{"formula": "CrAlSi", "sg": "P3₂12, #153", "xc": "DFT-r2SCAN", "cell volume (Z = 3) [Å³]": 114.6}
{"formula": "BaCu₂In₃", "sg": "P6/mmm, #191", "xc": "DFT-PBEsol", "unit cell volume [Å³]": 134.6, "number of atoms in the cell": 6}
{"formula": "Rb₃NpF₇", "sg": "Cm, #8", "xc": "DFT-r2SCAN", "volume of the unit cell (Z = 2) [Å³]": 470.8}
{"formula": "TiMn₃Al₂Ge₂", "sg": "P4̄m2, #115", "xc": "DFT-r2SCAN", "volume of the conventional unit cell (Z = 1) [Å³]": 115.7}
{"formula": "MoCu3", "sg": "Pmm2", "xc": "r²SCAN+rVV10", "volume of the conventional unit cell (4 atoms) [Å³]": 50.25, "volume per atom [Å³]": 12.56}
{"formula": "orthorhombic NiGe", "sg": "Pnma", "xc": "SevenNet-l3i5 (machine-learned potential)", "volume of the unit cell (Z = 4) [Å³]": 108.7, "volume per atom [Å³]": 13.59}
{"formula": "Ti₃PbB", "sg": "Pm3̄m, #221", "xc": "DFT-r2SCAN", "cell volume [Å³]": 81.49, "number of atoms in the cell": 5}
{"formula": "Sm₂Mn₂CoSi₅", "sg": "Ibam, #72", "xc": "DFT-PBE", "unit cell volume (40 atoms) [Å³]": 626.4}